Computed values

Ni7Pt3 (space group Pmm2), interstitial Al
functional: DFT-r2SCAN
remark: with one Pt atom pushed out of its site, with the framework broken
interstitial aluminum binding energy: -0.96 eV